Calculated properties

Ti3GaC in #221, under biaxial strain of -3% in the (001) plane
functional: LDA
average DOS within approximately ±0.2 eV of the Fermi level: 0.660 states/eV per atom

Co2RuSn in #225
functional: LDA
average DOS within approximately ±0.2 eV of the Fermi level: 1.737 states/eV per atom
Fermi velocity averaged over the Fermi surface: 1.767 10⁵ m/s
spin polarization near E_F: -62.72 %
largest local spin magnetic moment μ_spin: 1.229 Bohr magnetons

TaTi2SiC4 in #156
functional: PBEsol
average DOS within approximately ±0.2 eV of the Fermi level: 0.349 states/eV per atom

Nb4TiCN4 in #187
functional: r2SCAN-L
average DOS within approximately ±0.2 eV of the Fermi level: 0.490 states/eV per atom

CaAg in #63
functional: HSE06
average DOS within approximately ±0.2 eV of the Fermi level: 0.429 states/eV per atom
Fermi velocity averaged over the Fermi surface: 7.439 10⁵ m/s

ScZrZn in #129
functional: HSE06
average DOS within approximately ±0.2 eV of the Fermi level: 0.636 states/eV per atom
isotropic shear modulus μ (Hill approximation): 48.50 GPa
modulus of elasticity (Hill average): 121.8 GPa
C11: 140.9 GPa
C12: 37.87 GPa
C13: 69.92 GPa

PtGaAl2 in #63
functional: PBEsol
average DOS within approximately ±0.2 eV of the Fermi level: 0.242 states/eV per atom
isotropic shear modulus μ (Hill approximation): 36.26 GPa
modulus of elasticity (Hill average): 98.90 GPa
Poisson's ratio from the Hill-averaged bulk and shear moduli: 0.364
polycrystalline longitudinal sound velocity: 4.575 km/s
aggregate shear-wave velocity V_S: 2.117 km/s

C11b niobium disilicide in #139, shear strain of +2.25% between the [100] and [001] directions
functional: LDA
average DOS within approximately ±0.2 eV of the Fermi level: 0.317 states/eV per atom
Fermi velocity averaged over the Fermi surface: 6.714 10⁵ m/s
E(ε) − E(0): 4.159 meV atom⁻¹
shear stress: 4.231 GPa

AlSe (aluminium monoselenide) in #194
functional: PBEsol+D3(BJ)
average DOS within approximately ±0.2 eV of the Fermi level: 0.319 states/eV per atom
Fermi velocity averaged over the Fermi surface: 7.630 10⁵ m/s
ΔE relative to R3m: 170.8 meV atom⁻¹

MgNi5Al2 in #139, fixed MgPt5Al2 cell
functional: r²SCAN
remark: doubtful: the average over energy may be far from the value at the Fermi level itself, and can even change the other way
average DOS within approximately ±0.2 eV of the Fermi level: 0.719 states/eV per atom

(110) MgNbPt2 surface in #123, thickness t = 4.0 Å
functional: r²SCAN
average DOS within approximately ±0.2 eV of the Fermi level: 0.746 states/eV per atom

Fe5Sn in #164
functional: HSE06
average DOS within approximately ±0.2 eV of the Fermi level: 0.232 states/eV per atom
spin polarization near E_F: 6.49 %
largest local spin magnetic moment μ_spin: 3.092 Bohr magnetons

WTiSi2 in #99, fixed WMoSi2 cell
functional: r²SCAN
average DOS within approximately ±0.2 eV of the Fermi level: 0.447 states/eV per atom
Fermi velocity averaged over the Fermi surface: 5.322 10⁵ m/s
isotropically averaged Drude plasma energy: 5.120 eV
intraband plasma frequency ω_p (E ∥ ab): 5.858 eV
c-axis unscreened plasma energy: 3.168 eV
directionally averaged resistivity–mean free path product: 10.96 10⁻¹⁶ Ω m²

TiTaNb2N4 in #99
functional: r²SCAN
average DOS within approximately ±0.2 eV of the Fermi level: 0.425 states/eV per atom

LuAg2In in #225
functional: PBEsol
average DOS within approximately ±0.2 eV of the Fermi level: 0.343 states/eV per atom
Fermi velocity averaged over the Fermi surface: 7.691 10⁵ m/s
isotropically averaged Drude plasma energy: 5.173 eV
directionally averaged resistivity–mean free path product: 14.80 10⁻¹⁶ Ω m²

orthorhombic tungsten monophosphide
functional: PBEsol
average DOS within approximately ±0.2 eV of the Fermi level: 0.396 states/eV per atom

Mo2IrSi3 in P4/mmm
functional: PBEsol
average DOS within approximately ±0.2 eV of the Fermi level: 0.610 states/eV per atom

Sc3Ru2Co in #65
functional: r²SCAN
average DOS within approximately ±0.2 eV of the Fermi level: 0.618 states/eV per atom

Ir5Ge in C2/m
functional: r²SCAN
average DOS within approximately ±0.2 eV of the Fermi level: 0.801 states/eV per atom

MoMnFeAl in #99, under biaxial strain of +3.6% in the (100) plane
functional: HSEsol
average DOS within approximately ±0.2 eV of the Fermi level: 0.206 states/eV per atom
Fermi velocity averaged over the Fermi surface: 4.149 10⁵ m/s
E(ε) − E(0): 47.20 meV atom⁻¹
mean in-plane normal stress in the tension-positive convention: 16.27 GPa

FeTi2Si2 in P4/mbm, +1.5% biaxial strain in the (100) plane
functional: LDA
average DOS within approximately ±0.2 eV of the Fermi level: 0.828 states/eV per atom
largest local spin magnetic moment μ_spin: 0.029 Bohr magnetons

(100) Pd4Au4Ag surface in #139, thickness t = 8.4 Å
functional: HSE06
average DOS within approximately ±0.2 eV of the Fermi level: 0.448 states/eV per atom

Ru3Ga2B2 in #65
functional: HSE06
average DOS within approximately ±0.2 eV of the Fermi level: 0.249 states/eV per atom
isotropic shear modulus μ (Hill approximation): 74.10 GPa
modulus of elasticity (Hill average): 202.8 GPa
Poisson's ratio from the Hill-averaged bulk and shear moduli: 0.368
polycrystalline longitudinal sound velocity: 6.009 km/s
aggregate shear-wave velocity V_S: 2.745 km/s

ZrVS4 in #8, fixed ZrMoS4 cell
functional: HSE06+D3(BJ)
average DOS within approximately ±0.2 eV of the Fermi level: 0.136 states/eV per atom
spin polarization near E_F: 87.97 %
largest local spin magnetic moment μ_spin: 1.029 Bohr magnetons